ordered Cd₀.₆Zn₀.₄Te₀.₂Se₀.₈ (Imm2), p-type transport
functional: r2SCAN + spin-orbit coupling
remark: The undoped crystal's own electrons and holes change the coefficient by 10 μV/K or more up to 10¹⁸ per cm³ at 900 K, and the second set's often at heavier doping and lower temperature too. Those values hang on the gap, and on giving electrons and holes the same relaxation time. r2SCAN usually makes a gap too narrow. HSE06 gives these bands a gap of 1.21 eV
(PF/τ)_max (300 K): 8.1 ×10¹⁰ W/(m K² s)
(PF/τ)_max (600 K): 15 ×10¹⁰ W/(m K² s)
(PF/τ)_max (900 K): 20 ×10¹⁰ W/(m K² s)

grumiplucite (Bi₂HgS₄), p-type transport
functional: r2SCAN + spin-orbit coupling
remark: The undoped crystal's own electrons and holes change the coefficient by 10 μV/K or more up to 10¹⁸ per cm³ at 900 K, and the second set's often at heavier doping and lower temperature too. Those values hang on the gap, and on giving electrons and holes the same relaxation time. r2SCAN usually makes a gap too narrow. HSE06 gives these bands a gap of 1.35 eV
maximum power factor divided by relaxation time at 300 K with a Seebeck coefficient magnitude of at least 100 μV/K: 6.5 ×10¹⁰ W/(m K² s)

defect chalcopyrite CdIn2Te4 (I-4), holes
functional: HSE06 + spin-orbit coupling
(PF/τ)_max (300 K): 5.8 ×10¹⁰ W/(m K² s)
(PF/τ)_max (600 K): 18 ×10¹⁰ W/(m K² s)
(PF/τ)_max (900 K): 33 ×10¹⁰ W/(m K² s)

cubic NiAs₂, p-type transport
functional: HSE06 + spin-orbit coupling
(PF/τ)_max (300 K): 15 ×10¹⁰ W/(m K² s)
(PF/τ)_max (600 K): 45 ×10¹⁰ W/(m K² s)
(PF/τ)_max (900 K): 66 ×10¹⁰ W/(m K² s)

CaIn₂F₈ (C2/m), p-type transport
functional: r2SCAN + spin-orbit coupling
remark: The holes are so heavy that they may hop rather than move in bands, which the calculation assumes
(PF/τ)_max (300 K): 13 ×10¹⁰ W/(m K² s)
(PF/τ)_max (600 K): 13 ×10¹⁰ W/(m K² s)
(PF/τ)_max (900 K): 12 ×10¹⁰ W/(m K² s)

La₆MgGe₂S₁₄ (P3), conduction-band electrons
functional: r2SCAN + spin-orbit coupling
(PF/τ)_max (300 K): 7.8 ×10¹⁰ W/(m K² s)
(PF/τ)_max (600 K): 16 ×10¹⁰ W/(m K² s)
(PF/τ)_max (900 K): 19 ×10¹⁰ W/(m K² s)

BaAs₂F₈ (C2/m), conduction-band electrons
functional: HSE06 + spin-orbit coupling
(PF/τ)_max (300 K): 12 ×10¹⁰ W/(m K² s)
(PF/τ)_max (600 K): 23 ×10¹⁰ W/(m K² s)
(PF/τ)_max (900 K): 31 ×10¹⁰ W/(m K² s)

Cu₂HgGeTeSe₃ (Cm), conduction-band electrons
functional: r2SCAN + spin-orbit coupling
remark: The undoped crystal's own electrons and holes change the coefficient by 10 μV/K or more up to 10¹⁹ per cm³ at 300 K, up to 10¹⁹ at 600 K and up to 10²⁰ at 900 K, and the second set's often at heavier doping and lower temperature too. Those values hang on the overlap, and on giving electrons and holes the same relaxation time. r2SCAN can close a real gap. HSE06 gives these bands a gap of 0.38 eV
(PF/τ)_max (300 K): 2.7 ×10¹⁰ W/(m K² s)
(PF/τ)_max (600 K): 10 ×10¹⁰ W/(m K² s)
(PF/τ)_max (900 K): 20 ×10¹⁰ W/(m K² s)

KNbF₆ (P4₂/mcm), conduction-band electrons
functional: HSE06 + spin-orbit coupling
remark: The electrons are so heavy that they may hop rather than move in bands, which the calculation assumes
(PF/τ)_max (300 K): 2.7 ×10¹⁰ W/(m K² s)
(PF/τ)_max (600 K): 1.6 ×10¹⁰ W/(m K² s)
(PF/τ)_max (900 K): 1.1 ×10¹⁰ W/(m K² s)

stibioclaudetite (SbAsO₃), conduction-band electrons
functional: r2SCAN + spin-orbit coupling
(PF/τ)_max (300 K): 8.7 ×10¹⁰ W/(m K² s)
(PF/τ)_max (600 K): 19 ×10¹⁰ W/(m K² s)
(PF/τ)_max (900 K): 27 ×10¹⁰ W/(m K² s)

AgNb(PO₄)₂ (C2/m), p-type transport
functional: r2SCAN + spin-orbit coupling
remark: The holes are so heavy that they may hop rather than move in bands, which the calculation assumes
(PF/τ)_max (300 K): 9.4 ×10¹⁰ W/(m K² s)
(PF/τ)_max (600 K): 8.0 ×10¹⁰ W/(m K² s)
(PF/τ)_max (900 K): 6.2 ×10¹⁰ W/(m K² s)

Mg2AsN3 (Cmc21), holes
functional: HSE06 + spin-orbit coupling
(PF/τ)_max (300 K): 20 ×10¹⁰ W/(m K² s)
(PF/τ)_max (600 K): 52 ×10¹⁰ W/(m K² s)
(PF/τ)_max (900 K): 67 ×10¹⁰ W/(m K² s)

CuGa₃As₂Te₂ (P4̄m2), conduction-band electrons
functional: HSE06 + spin-orbit coupling
(PF/τ)_max (300 K): 5.9 ×10¹⁰ W/(m K² s)
(PF/τ)_max (600 K): 24 ×10¹⁰ W/(m K² s)
(PF/τ)_max (900 K): 51 ×10¹⁰ W/(m K² s)

IrSbSe₄ (C2/m), p-type transport
functional: HSE06 + spin-orbit coupling
maximum power factor divided by relaxation time at 600 K with a Seebeck coefficient magnitude of at least 100 μV/K: 17 ×10¹⁰ W/(m K² s)

La₂O₂Se (P3̄m1), conduction-band electrons
functional: HSE06 + spin-orbit coupling
maximum power factor divided by relaxation time at 300 K with a Seebeck coefficient magnitude of at least 100 μV/K: 7.6 ×10¹⁰ W/(m K² s)

K2LiAlP2 (Ibam), electrons
functional: r2SCAN + spin-orbit coupling
(PF/τ)_max (300 K): 14 ×10¹⁰ W/(m K² s)
(PF/τ)_max (600 K): 35 ×10¹⁰ W/(m K² s)
(PF/τ)_max (900 K): 53 ×10¹⁰ W/(m K² s)

novgorodovaite (Ca₂(C₂O₄)Cl₂·2H₂O), conduction-band electrons
functional: r2SCAN + spin-orbit coupling
(PF/τ)_max (300 K): 9.1 ×10¹⁰ W/(m K² s)
(PF/τ)_max (600 K): 12 ×10¹⁰ W/(m K² s)
(PF/τ)_max (900 K): 12 ×10¹⁰ W/(m K² s)

olivine-type Ca₂SnS₄, conduction-band electrons
functional: r2SCAN + spin-orbit coupling
(PF/τ)_max (300 K): 10 ×10¹⁰ W/(m K² s)
(PF/τ)_max (600 K): 18 ×10¹⁰ W/(m K² s)
(PF/τ)_max (900 K): 21 ×10¹⁰ W/(m K² s)

Tl₂SiSe₃ (P1̄), conduction-band electrons
functional: r2SCAN + spin-orbit coupling
(PF/τ)_max (300 K): 20 ×10¹⁰ W/(m K² s)
(PF/τ)_max (600 K): 39 ×10¹⁰ W/(m K² s)
(PF/τ)_max (900 K): 47 ×10¹⁰ W/(m K² s)

AgZn₂AlSe₄ (I4̄2m), p-type transport
functional: HSE06 + spin-orbit coupling
(PF/τ)_max (300 K): 9.1 ×10¹⁰ W/(m K² s)
(PF/τ)_max (600 K): 28 ×10¹⁰ W/(m K² s)
(PF/τ)_max (900 K): 43 ×10¹⁰ W/(m K² s)

scheelite-type CaMoO4 (I41/a), holes
functional: HSE06 + spin-orbit coupling
(PF/τ)_max (300 K): 23 ×10¹⁰ W/(m K² s)
(PF/τ)_max (600 K): 34 ×10¹⁰ W/(m K² s)
(PF/τ)_max (900 K): 36 ×10¹⁰ W/(m K² s)

Ca₄Hf₄O₁₁ (Pm), p-type transport
functional: HSE06 + spin-orbit coupling
(PF/τ)_max (300 K): 3.5 ×10¹⁰ W/(m K² s)
(PF/τ)_max (600 K): 9.9 ×10¹⁰ W/(m K² s)
(PF/τ)_max (900 K): 18 ×10¹⁰ W/(m K² s)

GaAlN2 (I-42d), electrons
functional: HSE06 + spin-orbit coupling
maximum power factor divided by relaxation time at 300 K with a Seebeck coefficient magnitude of at least 100 μV/K: 2.1 ×10¹⁰ W/(m K² s)
maximum power factor divided by relaxation time at 600 K with a Seebeck coefficient magnitude of at least 100 μV/K: 7.6 ×10¹⁰ W/(m K² s)

Ba₂MgC₆O₆N₆ (R3̄), p-type transport
functional: r2SCAN + spin-orbit coupling
remark: The holes are so heavy that they may hop rather than move in bands, which the calculation assumes
(PF/τ)_max (300 K): 9.7 ×10¹⁰ W/(m K² s)
(PF/τ)_max (600 K): 12 ×10¹⁰ W/(m K² s)
(PF/τ)_max (900 K): 13 ×10¹⁰ W/(m K² s)

Mg3TeO6 (R-3), holes
functional: r2SCAN + spin-orbit coupling
remark: The holes are so heavy that they may hop rather than move in bands, which the calculation assumes
(PF/τ)_max (300 K): 14 ×10¹⁰ W/(m K² s)
(PF/τ)_max (600 K): 18 ×10¹⁰ W/(m K² s)
(PF/τ)_max (900 K): 19 ×10¹⁰ W/(m K² s)

CaLa2Te4 (I-42d), electrons
functional: r2SCAN + spin-orbit coupling
maximum power factor divided by relaxation time at 300 K with a Seebeck coefficient magnitude of at least 100 μV/K: 14 ×10¹⁰ W/(m K² s)

LaSiO₃F (P6̄2c), conduction-band electrons
functional: r2SCAN + spin-orbit coupling
remark: The electrons are so heavy that they may hop rather than move in bands, which the calculation assumes
(PF/τ)_max (300 K): 1.8 ×10¹⁰ W/(m K² s)
(PF/τ)_max (600 K): 1.2 ×10¹⁰ W/(m K² s)
(PF/τ)_max (900 K): 0.90 ×10¹⁰ W/(m K² s)

double perovskite Ba₂CaMoO₆, conduction-band electrons
functional: HSE06 + spin-orbit coupling
(PF/τ)_max (300 K): 15 ×10¹⁰ W/(m K² s)
(PF/τ)_max (600 K): 40 ×10¹⁰ W/(m K² s)
(PF/τ)_max (900 K): 60 ×10¹⁰ W/(m K² s)

Ba₂SrAl₂As₄ (C2/m), p-type transport
functional: HSE06 + spin-orbit coupling
(PF/τ)_max (300 K): 9.4 ×10¹⁰ W/(m K² s)
(PF/τ)_max (600 K): 23 ×10¹⁰ W/(m K² s)
(PF/τ)_max (900 K): 34 ×10¹⁰ W/(m K² s)

Li₂AlO(BO₃) (P2₁/c), conduction-band electrons
functional: HSE06 + spin-orbit coupling
(PF/τ)_max (300 K): 3.2 ×10¹⁰ W/(m K² s)
(PF/τ)_max (600 K): 8.8 ×10¹⁰ W/(m K² s)
(PF/τ)_max (900 K): 16 ×10¹⁰ W/(m K² s)

ordered In₀.₂₅Ga₀.₇₅N (P3m1), conduction-band electrons
functional: r2SCAN + spin-orbit coupling
(PF/τ)_max (300 K): 1.5 ×10¹⁰ W/(m K² s)
(PF/τ)_max (600 K): 4.0 ×10¹⁰ W/(m K² s)
(PF/τ)_max (900 K): 7.2 ×10¹⁰ W/(m K² s)

NaZn(SO₄)F (C2/c), p-type transport
functional: r2SCAN + spin-orbit coupling
(PF/τ)_max (300 K): 21 ×10¹⁰ W/(m K² s)
(PF/τ)_max (600 K): 25 ×10¹⁰ W/(m K² s)
(PF/τ)_max (900 K): 25 ×10¹⁰ W/(m K² s)